DFT results

compound  symmetry  theory  magnetization M [μ_B/atom]
Na3UNp2S6  C2/m, No. 12  r²SCAN  0.00